Ca2PF (Pmmn) by r²SCAN -> elastic stiffness constant C44 34.9 GPa, elastic stiffness constant C55 34.1 GPa, elastic stiffness constant C66 34.4 GPa
YSeF (P63/mmc) by r²SCAN -> mean Bader charge on yttrium atoms 2.15 e, mean Bader charge on selenium atoms -1.32 e, mean Bader charge on fluorine atoms -0.82 e
barium metatantalate (No. 55), (110)-oriented surface, half a plane of Ba termination above O by r²SCAN -> E_surf 1.07 J/m²
PdBaIO₆ (No. 5) by HSE06 -> computed minimum direct band gap 2.46 eV
Al₂Cu₂PtNiTi₂ (No. 115) by r²SCAN -> average QTAIM atomic volume of Ti 9.6 Å³, average QTAIM atomic volume of Ni 18.3 Å³, average QTAIM atomic volume of Pt 25.5 Å³, average QTAIM atomic volume of Cu 15.2 Å³, average QTAIM atomic volume of Al 7.7 Å³
wurtzite-stannite HgCu₂GeS₄ (No. 31) by r²SCAN -> electron Fröhlich parameter αe 0.259, electron polaron binding energy 5.7 meV, m*_pol (electron) 0.098 m_0, Frohlich coupling strength for holes 0.654, hole-polaron binding energy Eb 15 meV, average ħω_LO 22 meV
C4H4O2 (P-1), at 4 GPa by LDA (remark: doubtful) -> me* 2.56 m_0
Zr₄Ti₂B₃C (No. 5) by PBEsol -> lowest zone-center optical phonon frequency (negative if imaginary) 153.2 cm^-1
zircon-type ScVO4 (I41/amd), F on O's site, in the growth that favours it most by r2SCAN with HSE06 band edges (remark: further charges may be stable) -> ΔEf(q = +1) with the Fermi energy at the VBM -2.07 eV, ΔEf(q = 0) with the Fermi energy at the VBM 0.95 eV
lithium tetrathiophosphate (No. 121) by r²SCAN -> computed energy band gap 3.31 eV
NaEu3Ti4O12 (Pm) by r²SCAN -> ρλ along the worst axis 366 ×10⁻¹⁶ Ω m², transport spin polarization Pt 98 %
SnCa₂BaBr₈ (No. 10) by r2SCAN+rVV10 -> me* 0.99 m_0
rock-salt YP (Fm-3m) by r²SCAN -> ρ 4.34 g/cc, energy relative to the most stable decomposition products -271 meV per atom, cohesion energy 5.64 eV per atom, electronic DOS g(EF) 0.07 per eV per atom [experimental value: density 4.32 g/cm³ (X-ray), cohesive energy 1051 kJ/mol (heats of formation)]
Cs3KAu2As2 (Pm) by r2SCAN+rVV10 shifted to the HSE06 gap -> computed absorption onset relative to the band gap 0.21 eV, energy at which direct absorption first reaches 10 per micrometre 2.27 eV, linear absorption coefficient (direct transitions, 589 nm) 3.9 per μm, ideal solar conversion efficiency of a 0.5 micron thick PV cell without phonon-assisted absorption 25.2 %
strontium zincate (No. 62), conduction electrons by HSE06+SOC -> 300 K Seebeck coefficient when doped to 1e+18 carriers per cubic centimeter -356 μV K⁻¹, 300 K Seebeck coefficient when doped to 1e+19 carriers per cubic centimeter -170 μV K⁻¹, 300 K Seebeck coefficient when doped to 1e+20 carriers per cubic centimeter -49 μV K⁻¹
BiHgI (C2/m) by r2SCAN+rVV10 -> occupation n_6s per Bi atom 1.9, occupied Bi 6s band centre relative to the VBM -10.25 eV, occupation n_6p per Bi atom 3.1, occupied Bi 6p band centre relative to the VBM -1.90 eV, occupation n_5d per Hg atom 10, occupied Hg 5d band centre relative to the VBM -6.71 eV